Compound  Space group  Theory  Remark  Result
Au4In4TeSe7  Pm  GGA-PBEsol  -  conventional cell volume 455.1 Å³; number of formula units Z 1
MgCd3Cu2O6  P3m1  SevenNet-l3i5 (machine-learned potential)  -  conventional cell volume 169.1 Å³; number of formula units Z 1
KNbWO₆  Ima2, no. 46  r²SCAN  -  conventional cell volume 568.8 Å³; number of atoms in the cell 36
In₂Te₃  Pnnm, no. 58  r²SCAN+rVV10  -  conventional cell volume (Z = 4) 725.8 Å³; volume per atom 36.29 Å³
ScZrSnC  P6̄m2, no. 187  r²SCAN  -  conventional cell volume 145.0 Å³; number of atoms in the cell 8
KHf₂TiN₄  R3m, no. 160  r²SCAN  -  conventional cell volume (hexagonal axes, 24 atoms) 302.4 Å³; volume per atom 12.60 Å³
Cd₂HgZnSe₄  Pm, no. 6  GGA-PBEsol  -  conventional cell volume 214.9 Å³; number of formula units Z 1
Ga₂Al₃SbP₄  Cm, no. 8  HSE  -  conventional cell volume 437.4 Å³; number of atoms in the cell 20
monoclinic CsHSO₄  -  GGA-PBE  -  conventional cell volume 502.4 Å³; number of formula units Z 4; volume per atom 17.94 Å³
α-LiBi  -  AM05  -  conventional cell volume 47.24 Å³; number of atoms in the cell 2
TiPtNiZn  I4̄m2, no. 119  r²SCAN  -  conventional cell volume 108.1 Å³; number of formula units Z 2; volume per atom 13.52 Å³
LiB₃S₅  P1, no. 1  r²SCAN  -  conventional cell volume 164.0 Å³; number of formula units Z 1
Mo2N  R-3m  SOGGA  -  conventional cell volume (hexagonal axes) 105.1 Å³; number of formula units Z 3
CsS₂O₆  Fd3̄m, no. 227  GGA-PBE  -  conventional cell volume (Z = 8) 824.5 Å³; volume per atom 11.45 Å³
CsInCl₃  I4/m, no. 87  rVV10  -  conventional cell volume 3184 Å³; number of atoms in the cell 100
NiAs-type TiTe  P6₃/mmc, no. 194  PET-OMAD-S (machine-learned potential)  -  conventional cell volume (Z = 2) 81.91 Å³
trigonal Te  P3₂21, no. 154  GGA-PBEsol  -  conventional cell volume (3 atoms) 95.59 Å³
TiNiSi₄  R3̄m, no. 166  GGA-PBEsol  -  conventional cell volume (hexagonal axes, 18 atoms) 260.0 Å³
BaAl₂HfO₆  P4/mmm, no. 123  GGA-PBEsol  -  conventional cell volume 103.9 Å³; number of formula units Z 1; volume per atom 10.39 Å³
InGa₂As₃  P3m1, no. 156  PBEsol+D3(BJ)  -  conventional cell volume 144.0 Å³; number of atoms in the cell 6; volume per atom 23.99 Å³
TiAuZnSi  Pmmm  r²SCAN  -  conventional cell volume 60.59 Å³; number of formula units Z 1
Pu₂Pt₂Sn  P4/mbm, no. 127  HSE  -  conventional cell volume (10 atoms) 231.1 Å³
BaSrLa₂Co₄O₁₀  I4/mmm, no. 139  r²SCAN+rVV10  doubtful: the cells may be in different spin or electronic states, so their differences needn't come from the stated change  conventional cell volume 465.8 Å³; number of formula units Z 2
PtAu₂  I4/mmm, no. 139  r²SCAN  -  conventional cell volume 100.6 Å³; number of atoms in the cell 6
TiSi₄C₅  I4̄, no. 82  HSEsol  -  conventional cell volume 213.8 Å³; number of atoms in the cell 20; volume per atom 10.69 Å³
AgCuZn2  P63/mmc  GGA-PBEsol  -  conventional cell volume (8 atoms) 116.9 Å³
Na₂Ti₃VO₉  C2/m, no. 12  PBE+U  -  conventional cell volume (Z = 4) 755.4 Å³; volume per atom 12.59 Å³
GeBiSbSe₄  I4̄m2, no. 119  GGA-PBEsol  -  conventional cell volume (14 atoms) 368.1 Å³; volume per atom 26.29 Å³
BePbSn2Te4  P2/m  PET-OMAD-S (machine-learned potential)  -  conventional cell volume (8 atoms) 226.7 Å³
K₂NiO₂  I4/mmm, no. 139  PW91  -  conventional cell volume (10 atoms) 201.9 Å³; volume per atom 20.19 Å³
Co₄GeSn  P6̄m2, no. 187  GGA-PBEsol  -  conventional cell volume 73.58 Å³; number of formula units Z 1
CdZnO₂  R3m, no. 160  AM05  -  conventional cell volume (hexagonal axes) 336.4 Å³; number of formula units Z 6